Hg4CdAs2I4 (space group P2_1) | r2SCAN+rVV10 | As 4p PDOS per atom integrated over occupied states: 4.1 | I 5p PDOS per atom integrated over occupied states: 5.6 | band center ε_5p − E_VBM of occupied I states: -1.26 eV